Simulation summary

formula, space group, functional, result
LiNbO3-type lithium metatantalate, -, MACE-MPA-0+D3(BJ) (machine-learned potential), unit cell volume (hexagonal axes) 317.2 Å³; number of atoms in the cell 30; volume per atom 10.57 Å³
orthorhombic Al1 F7 Lu1 Rb1, Cmcm, r2SCAN meta-GGA, unit cell volume (Z = 4) 550.8 Å³
Li3TaTe4, I-43m, r2SCAN meta-GGA, volume of the conventional unit cell 1626 Å³; number of formula units Z 8
monoclinic Ge3 S2 Sn3 Te4, Pm, MACE-MPA-0 (machine-learned potential), unit cell volume 345.7 Å³; number of atoms in the cell 12
tetragonal As1 Ga5 N4, I-4m2, AM05, unit cell volume (20 atoms) 268.8 Å³
AgRhSe2, R3m, PET-MAD-S 1.6+D3(BJ) (machine-learned potential), unit cell volume (hexagonal axes) 246.2 Å³; number of atoms in the cell 12
rhombohedral titanium(III) oxyfluoride (TiOF), R-3m, MACE-MPA-0 (machine-learned potential), unit cell volume (hexagonal axes) 181.3 Å³; number of atoms in the cell 18
NaCrTeS4, P2/m, DFT (PBE), unit cell volume (Z = 1) 166.7 Å³; volume per atom 23.82 Å³
tetragonal bismuth(III) oxyiodide, -, r2SCAN+rVV10, unit-cell volume 147.2 Å³; number of atoms in the cell 6
TlGaTe2, I4/mcm, AM05, unit cell volume 484.3 Å³; number of atoms in the cell 16
tetragonal Ag2 Ca2 F2 Se1 Te1, P4mm, vdW-DF, unit-cell volume 171.2 Å³; number of atoms in the cell 8; volume per atom 21.40 Å³
SnO2, P6222, DFT-LDA, conventional cell volume (Z = 3) 191.9 Å³